DFT results

Formula & Space group & Theory & Remark & Result \\
\hline
CuTi & P6₃/mmc & MACE-MPA-0 (machine-learned potential) & - & unit-cell volume 66.62 Å³; number of atoms in the cell 4; volume per atom 16.65 Å³ \\
3R-NbS2 & R3m & r2SCAN & - & volume of the unit cell (hexagonal axes) 186.1 Å³; number of atoms in the cell 9 \\
Cu₂SrB₂O₆ & I4/mcm & MACE-MPA-0 (machine-learned potential) & not the ground state & conventional cell volume (Z = 4) 569.9 Å³; volume per atom 12.95 Å³ \\
Y3Sb2Te & P-3m1 & HSE06 & - & unit cell volume 176.7 Å³; number of formula units Z 1; volume per atom 29.46 Å³ \\
PdPtNi4B2 & Pm & r2SCAN & - & volume of the conventional unit cell (8 atoms) 82.67 Å³ \\
Hf₂SbS & R3m & OFR2 & - & unit cell volume (hexagonal axes, Z = 3) 237.0 Å³; volume per atom 19.75 Å³ \\
CaMnGe2O7 & C2 & r²SCAN+U & - & volume of the unit cell 259.6 Å³; number of atoms in the cell 22; volume per atom 11.80 Å³ \\
ZnRb₂Cl₄ & I4/mmm & PBEsol & - & volume of the conventional unit cell 386.7 Å³; number of formula units Z 2 \\
Au2AlPbO4 & P-6m2 & PET-OMat-S (machine-learned potential) & - & volume of the unit cell 227.1 Å³; number of atoms in the cell 16; volume per atom 14.19 Å³ \\
Ca3V17O20 & C2/m & r²SCAN+U & - & cell volume (80 atoms) 844.8 Å³ \\
ZrHfBr₇Cl & P1 & optB88-vdW & - & unit cell volume 316.0 Å³; number of formula units Z 1 \\
W₄Se₇Te & P3m1 & GFN1-xTB (tight binding) & - & volume of the conventional unit cell 226.3 Å³; number of atoms in the cell 12 \\
PbCs₂Te₂ & Ibam & PET-OMAD-S+D3(BJ) (machine-learned potential) & - & volume of the unit cell (20 atoms) 916.5 Å³; volume per atom 45.83 Å³ \\
cubic Laves phase Ir₂La & - & vdW-DF3-opt2 & - & cell volume 454.1 Å³; number of atoms in the cell 24; volume per atom 18.92 Å³ \\
Fe₂MgB₄ & Immm & r2SCAN & - & conventional cell volume (Z = 2) 118.7 Å³ \\
Al₄Pd₅La & P4/mmm & PBEsol & - & unit cell volume (Z = 1) 156.4 Å³ \\
Al₃Mg₂La & P6/mmm & MACE-MPA-0 (machine-learned potential) & - & unit cell volume (Z = 1) 129.4 Å³ \\
NbBiNaKO₆ & Pmmm & PBEsol & - & cell volume 137.7 Å³; number of formula units Z 1 \\
Tl₂HgCdCl₂ & P-4m2 & PET-OMat-S (machine-learned potential) & - & cell volume V 194.6 Å³; number of atoms in the cell 6; volume per atom 32.43 Å³ \\
Ti₂CaO₄ & Cmcm & PBE & - & volume of the unit cell 304.9 Å³; number of atoms in the cell 28 \\
GaZn₂Y & P6₃/mmc & PBEsol & - & conventional cell volume 144.1 Å³; number of formula units Z 2 \\
InAg₂ & Fd-3m & LDA & - & conventional cell volume 447.1 Å³; number of formula units Z 8 \\
PtNiAl2 & Cm & optB88-vdW & - & cell volume V (8 atoms) 111.8 Å³; volume per atom 13.98 Å³ \\
Sc₂Te₃ & Immm & r²SCAN+rVV10 & - & unit-cell volume 299.9 Å³; number of atoms in the cell 10 \\